Computed values

Task: estimate the r2SCAN+rVV10 result for Ba2AuGa [R3m].
Answer: monolayer thickness between outermost atomic centers 4.02 Å, strain ε of the layer when freed from the bulk 1.4 %, basal spacing of the crystal 8.62 Å and shortest interlayer contact 5.14 Å

Task: estimate the r2SCAN+rVV10 result for ordered MgI0.5Br1.5 [P-3m1, trigonal].
Answer: monolayer thickness between outermost atomic centers 3.60 Å, strain ε of the layer when freed from the bulk 0.0 %, basal spacing of the crystal 6.53 Å and shortest interlayer contact 3.98 Å